In₂ZnGeAs₂P₂ (space group P4̄2₁m, No. 113), 2 + 2 superlattice; hybrid DFT (HSE06); calculated band gap 1.1 eV
Mn₃V (space group Pm3̄m, No. 221); DFT (PBEsol); lowest q = 0 optical phonon frequency ν_opt (minus sign if imaginary) 153.9 1/cm